Calculated properties

Within r2SCAN, potassium cyanate (KOCN) [Ima2, #46] is found to have a density of 2.11 g/cm³ and a cohesive energy of 5.11 eV/atom.
Experimentally, Sc2Se3 (Fddd) has a density of 4.55 g/cm³ (Sc2S3 type, orthorhombic, 298 K) and a cohesive energy of 4.91 eV per atom (heats of formation). Within r2SCAN, scandium(III) selenide (Sc<sub>2</sub>Se<sub>3</sub>) [Fddd, #70] is found to have a density of 4.48 g/cm³, an energy above competing phases of -100 meV/atom and a cohesive energy of 5.10 eV/atom.